DFT results

Fe2VSi [Fm-3m] by r2SCAN -> width of the hyperbolic range of photon energy 0.04 eV, chroma C* 4, lightness L* 80, redness a* 0.00, yellowness b* -4, least plasma energy over polarisations 2.24 eV
PdSn2 [Cmce] by r2SCAN -> width of the hyperbolic range of photon energy 0.00 eV, chroma C* 2, lightness L* 85, redness a* -2, yellowness b* 0.00, least plasma energy over polarisations 3.85 eV
Pd4Al3Si [R3] by r2SCAN -> width of the hyperbolic range of photon energy 0.00 eV, chroma C* 3, lightness L* 77, redness a* -2, yellowness b* 3, least plasma energy over polarisations 4.52 eV
ScTiRh5P2 [P4/mmm] by r2SCAN -> width of the hyperbolic range of photon energy 0.00 eV, chroma C* 1, lightness L* 82, redness a* 1, yellowness b* 0.00, least plasma energy over polarisations 2.87 eV
ThBi2Te [Cmcm] by r2SCAN -> width of the hyperbolic range of photon energy 1.06 eV, chroma C* 8, lightness L* 77, redness a* 3, yellowness b* 8, least plasma energy over polarisations 0.49 eV
AuGa2 [Fm-3m] by r2SCAN -> width of the hyperbolic range of photon energy 0.00 eV, lightness L* 82, redness a* 0.00, least plasma energy over polarisations 7.73 eV, share of sunlight that a flat surface absorbs 27 %, plasmonic quality −ε1/ε2 at 633 nm 0.15
SrRu2Ge2 [I4/mmm] by r2SCAN -> width of the hyperbolic range of photon energy 0.00 eV, chroma C* 2, lightness L* 70, redness a* -2, yellowness b* 1, least plasma energy over polarisations 2.70 eV
tantalum diphosphide (TaP2) [C2/m] by r2SCAN+rVV10 -> width of the hyperbolic range of photon energy 0.00 eV, chroma C* 2, lightness L* 74, redness a* -1, yellowness b* 2, share of sunlight that a flat surface absorbs 55 %
Mo3Si4 [I4/mmm] by r2SCAN -> width of the hyperbolic range of photon energy 0.00 eV, chroma C* 3, lightness L* 75, redness a* -1, yellowness b* 2, least plasma energy over polarisations 2.41 eV
NaSrHg2 [P4/mmm] by r2SCAN -> width of the hyperbolic range of photon energy 0.00 eV, chroma C* 17, lightness L* 88, redness a* 0.00, yellowness b* 17, least plasma energy over polarisations 5.58 eV
BaPd2Al2 [I4/mmm] by r2SCAN -> width of the hyperbolic range of photon energy 0.00 eV, chroma C* 23, lightness L* 85, redness a* -3, yellowness b* 23, least plasma energy over polarisations 4.68 eV
CaPtAs [P-6m2] by r2SCAN -> width of the hyperbolic range of photon energy 0.22 eV, chroma C* 11, lightness L* 72, redness a* 4, yellowness b* 10, least plasma energy over polarisations 3.17 eV
Zr2BC2 [I4/mmm] by r2SCAN -> width of the hyperbolic range of photon energy 0.00 eV, chroma C* 4, lightness L* 75, redness a* 2, yellowness b* -4, least plasma energy over polarisations 4.92 eV
YCuSb2 [P4/nmm] by r2SCAN+rVV10 -> width of the hyperbolic range of photon energy 0.00 eV, chroma C* 2, lightness L* 75, redness a* 2, yellowness b* 0.00, least plasma energy over polarisations 2.27 eV
Pd2AuTe3Se3 [R3] by r2SCAN+rVV10 -> width of the hyperbolic range of photon energy 0.00 eV, chroma C* 3, lightness L* 92, redness a* -1, yellowness b* 3, least plasma energy over polarisations 5.05 eV
Ba3Pt2Zn2As4 [P-3m1] by r2SCAN+rVV10 -> width of the hyperbolic range of photon energy 0.41 eV, chroma C* 6, lightness L* 65, redness a* 3, yellowness b* 5, least plasma energy over polarisations 0.27 eV